compound & space group & method & remark & ratio of bulk modulus to shear modulus & longitudinal speed of sound [km/s] & transverse acoustic velocity [km/s] & Debye velocity [km/s] & T_Debye [K] & κ_L,min [W/(m·K)] \\
\hline
TaSe3 (tantalum selenide) & P2_1/m & r2SCAN+rVV10 & metallic, and in good metals electrons carry most of the heat & 1.82 & 3.41 & 1.92 & 2.13 & 229 & 0.52 \\
Ba2GaGe (barium gallium germanide) & Amm2 & r2SCAN & metallic, and in good metals electrons carry most of the heat & 1.53 & 3.25 & 1.92 & 2.13 & 195 & 0.37 \\
BaGeP2 & I-42d & r2SCAN+rVV10 & - & 2.00 & 4.50 & 2.46 & 2.75 & 278 & 0.60 \\
Ti3Mn2Ga & P4/mmm & r2SCAN & metallic, and in good metals electrons carry most of the heat & 2.13 & 6.48 & 3.48 & 3.89 & 482 & 1.3 \\
FeCoP4 (iron cobalt phosphide) & P2/m & r2SCAN & metallic, and in good metals electrons carry most of the heat & 1.18 & 8.44 & 5.32 & 5.86 & 745 & 1.9 \\
Eu2O2S & P-3m1 & r2SCAN & - & 1.83 & 5.06 & 2.85 & 3.17 & 363 & 0.89 \\
ordered BeSe0.5S0.5 & I-42d & r2SCAN & - & 1.39 & 7.12 & 4.31 & 4.76 & 566 & 1.4 \\
Hf2Nb3P2 (hafnium niobium phosphide) & C2/m & r2SCAN & metallic, and in good metals electrons carry most of the heat & 2.07 & 5.54 & 3.00 & 3.35 & 385 & 0.96 \\
CaMnF4 (calcium manganese fluoride) & C2/c & r2SCAN+U & - & 2.16 & 5.69 & 3.04 & 3.40 & 430 & 1.2 \\
Cu2ZnAsS4 & I-42m & r2SCAN & metallic, and in good metals electrons carry most of the heat & 4.88 & 4.77 & 1.91 & 2.17 & 241 & 0.66 \\
La4Ni3Ge (lanthanum nickel germanide) & Pmm2 & r2SCAN & metallic, and in good metals electrons carry most of the heat & 3.61 & 3.39 & 1.53 & 1.72 & 178 & 0.44 \\
HoTi2Ga4 & I4/mmm & r2SCAN & metallic, and in good metals electrons carry most of the heat & 1.65 & 5.07 & 2.94 & 3.26 & 374 & 0.90 \\
PbGaO(BO3) & Pnma & r2SCAN & - & 1.91 & 4.42 & 2.45 & 2.73 & 353 & 0.97 \\
C6H16N2O7P2Zn & P-1 & r2SCAN+rVV10 & - & 1.99 & 4.88 & 2.68 & 2.99 & 440 & 1.4 \\
CsCoF3 (cesium cobalt fluoride) & C2/m & r2SCAN+U & - & 2.18 & 3.94 & 2.10 & 2.35 & 274 & 0.70 \\
ErWO4Br & P-1 & r2SCAN & - & 2.25 & 3.81 & 2.02 & 2.25 & 258 & 0.65 \\